DFT results

At the G0W0 from HSE06 level, B3NO6 (space group P1, No. 1) shows a minimum direct energy gap Eg from HSE06-based G₀W₀ of 5.98 eV and an excess of the smallest direct quasiparticle bandgap over the fundamental one in one-shot GW from HSE06 of 0.00 eV.